DFT results

Crystal	Symmetry	System	Functional	Remark	Result
monoclinic Zn2Ag2Mg	C2/m	-	r²SCAN	-	absorption of a small sphere in water (400 to 700 nm) 11 μm²/μm³; absorption of a small sphere in water (700 to 1350 nm) 3.0 μm²/μm³
Ba2AgAuIn	Pmmn	2 + 2 superlattice	PBEsol	-	density of states within about 0.4 eV of the Fermi level 0.617 states/eV per atom
Ca2MoO5	C2	-	r²SCAN	-	hole mass (at 7° from c) 1.2 m_e; hole mass (at 7° from the normal to the bc plane) 5.3 m_e; hole mass (along b) 18 m_e
Mg2AgO6I	R3	R3 order with 25% unlike pairs	HSE06	doubtful: it includes the strain energy of another functional's geometry	energy relative to the R3 order with 100% unlike pairs 48.43 meV/atom